compound	space group	case	method	remark	result	lab value
intermetallic VMnGa	I4mm, no. 107	uniaxial strain ∥ [001]: +1.5%, transverse dimensions constant	PET-OMat-S (machine-learned potential)	-	wavenumber of the lowest-lying optical phonon at the Brillouin zone centre (negative if imaginary) 175.7 1/cm	-
beryllium difluoride	P6222, no. 180	conduction electrons	r²SCAN + spin-orbit coupling	-	Seebeck coefficient S at T = 900 K and doping concentration 1e+18 cm⁻³ -584 μV/K; Seebeck coefficient S at T = 900 K and doping concentration 1e+19 cm⁻³ -387 μV/K; Seebeck coefficient S at T = 900 K and doping concentration 1e+20 cm⁻³ -198 μV/K	-
Pt6SiGe3	C2/m, no. 12	ε_[100] = +1.6%, uniaxial	PBEsol	-	wavenumber of the lowest-lying optical phonon at the Brillouin zone centre (negative if imaginary) 53.57 1/cm	-
lanthanum platinum silver germanide (La2Pt4AgGe3)	P-4m2, no. 115	-	r2SCAN	-	La 5d PDOS at E_F (states/eV/La atom) 0.54; La 4f PDOS at E_F (states/eV/La atom) 0.074; Pt 5d PDOS at E_F (states/eV/Pt atom) 0.31; Ag 4d PDOS at E_F (states/eV/Ag atom) 0.065; Ge 4s PDOS at E_F (states/eV/Ge atom) 0.034; Ge 4p PDOS at E_F (states/eV/Ge atom) 0.41	-
a-Si36.36N18.18O45.45 (at.%)	-	Sb_Si, site-averaged	HSE06	this method failed its lab check in oxides; a learned potential made the glass; HSE06 spreads holes too much in silica	defect U_eff, charge state 0 0.30 eV	-
intermetallic MgZrIrGa	P-3, no. 147	-	r2SCAN	-	crystal density 8.32 g/cm³; signed distance to the hull of all other phases (positive above) 39 meV per atom; crystal binding energy relative to isolated atoms 5.01 eV atom⁻¹; D(E_F) 0.29 per eV per atom	-
intermetallic HfTaFe4	F-43m, no. 216	Al_Fe, substituted fraction x = 1/16	HSE06	doubtful	total magnetic moment per cell 30.76 μ_B	-
BiReO4	Cmcm	-	r2SCAN	-	theoretical band gap with SOC 0.00 eV	-
SrAlGeF	P4/nmm, no. 129	-	HSE06 + spin-orbit coupling	-	Seebeck coefficient S (undoped, DOS scattering, 300 K) -94 μV/K; Seebeck coefficient S (undoped, DOS scattering, 600 K) -67 μV/K; Seebeck coefficient S (undoped, DOS scattering, 900 K) -48 μV/K	-
calcium zinc selenide (CaZnSe2)	R-3m, no. 166	-	PBEsol	-	θ_D from elastic constants 255.0 K	-
magnesium cadmium zinc oxide (MgCdZn2O4)	I-4m2, no. 119	-	LDA	-	E_f -2.03 eV atom⁻¹	-
Sc2AsSb	P4/mmm, no. 123	P2/m-ordered, unlike-pair fraction 67%	r2SCAN	-	density of states within about 0.4 eV of the Fermi energy 0.136 states/eV per atom; energy difference ΔE with respect to the R-3m ordered configuration 48.82 meV per atom	-
beta1-trinickel silicide	-	-	vdW-DF2	-	E_f -0.23 eV atom⁻¹	formation enthalpy -149.1 kJ/mol (298 K)
zirconium nickel silicide (ZrNi5Si)	P4/mmm, no. 123	-	r2SCAN	metallic, and in good metals electrons carry most of the heat	K/G 2.70; longitudinal acoustic velocity 5.96 km s⁻¹; transverse speed of sound 2.97 km s⁻¹; v_m 3.33 km s⁻¹; Debye characteristic temperature 427 K; minimum phonon thermal conductivity 1.2 W/(m K)	-
zirconium palladium arsenide (Zr2PdAs2)	P63/mmc, no. 194	-	r2SCAN	-	DOS(E_F) 0.15 per eV per atom	-
NaMgInBr6	P-31c	-	r²SCAN+rVV10	-	electric field gradient V_zz at Na -0.134 ×10²¹ V/m²; η_Q(Na) 0.00; absolute value of the nuclear quadrupole coupling constant of sodium 0.338 MHz; highest NQR transition frequency for Na 0.169 MHz; electric field gradient V_zz at Mg 0.033 ×10²¹ V/m²; η_Q(Mg) 0.00	-
Zr2V2C3N	R-3m, no. 166	-	SevenNet-l3i5 (machine-learned potential)	-	wavenumber of the lowest-lying optical phonon at the Brillouin zone centre (negative if imaginary) 97.78 1/cm	-
La3Ni4Ge2Si2	Immm, no. 71	-	r2SCAN	metallic, and in good metals electrons carry most of the heat	K/G 2.68; longitudinal acoustic velocity 4.83 km s⁻¹; transverse speed of sound 2.41 km s⁻¹; v_m 2.70 km s⁻¹; Debye characteristic temperature 302 K; minimum phonon thermal conductivity 0.76 W/(m K)	-
Ca2PbCdCl8	P2/m	-	r²SCAN+rVV10	-	theoretical band gap 4.31 eV	-
Sc8RhSn2	Immm	-	r2SCAN	-	net μ_spin (SOC) 5.18 μB per formula unit	-
intermetallic Sc3InAl	Cmcm, no. 63	-	r2SCAN	-	DOS(E_F) 0.68 per eV per atom	-
intermetallic PtAgZn6	P-6m2, no. 187	-	r2SCAN	-	average Bader charge of Pt -1.09 e; average Bader charge of Ag -0.41 e; average Bader charge of Zn 0.25 e	-
Sr3Pd2Ga9	Immm	-	r2SCAN	-	closest Pd–Ga contact distance 2.58 Å; d_NN(Ga–Ga) 2.65 Å; closest Sr–Ga contact distance 3.18 Å	-
Co0.5Ir0.5Al	Pm-3m, no. 221	random mixed crystal	r2SCAN	-	E_f -0.79 eV atom⁻¹	-
lanthanum tin oxide (La3SnO2)	I4/mmm, no. 139	(0 0 1)-oriented surface, half a plane of La termination above O	r2SCAN	-	displacement of surface lanthanum atoms away from the middle of the slab -0.36 Å	-
LaRuGe	P4/nmm	-	r2SCAN	-	electrical resistivity due to phonon scattering at 300 K along the least resistive direction 54.53 micro-ohm cm	-
zinc gallium rhodium oxide (Zn3GaRhO6)	R3m, no. 160	-	r2SCAN	-	highest longitudinal-optic (LO) polar mode frequency 673 1/cm	-
calcium iridium silicide (CaIr3Si2)	Imma, no. 74	-	r2SCAN	-	elastic constant C11 377 GPa; elastic constant C12 128 GPa; elastic constant C13 142 GPa; elastic constant C22 327 GPa; elastic constant C23 102 GPa; elastic constant C33 318 GPa	-
calcium zirconium iridium germanide (Ca2ZrIr4Ge3)	P-4m2, no. 115	-	r2SCAN	-	DOS(E_F) 0.46 per eV per atom	-
Cs4VS4	P42/nmc	-	r²SCAN+rVV10	-	Curie temperature (Tc) 3.9 K; T_MFA 5.3 K; Curie-Weiss temperature θ_CW 5.3 K; magnon band width 6.1 meV; spin-wave stiffness coefficient 24 meV Å²; exchange stiffness constant 0.03 pJ/m	-
silver zinc aluminum oxide (AgZn2AlO4)	I-42m, no. 121	-	HSE06	-	theoretical band gap 1.91 eV	-
intermetallic Mn3FeAl4	P4/mmm, no. 123	-1.5% equibiaxial strain in (110)	r2SCAN	doubtful: it relaxed to a cell whose proportions differ from the given one's by over 8%	density of states within about 0.2 eV of the Fermi energy 0.455 states/eV per atom; electron spin polarization in an energy window around E_F -40.88 %; highest spin moment of any atom 2.686 μ_B; strain energy 19.02 meV per atom; ⟨σ_∥⟩ (tension positive) -5.298 GPa	-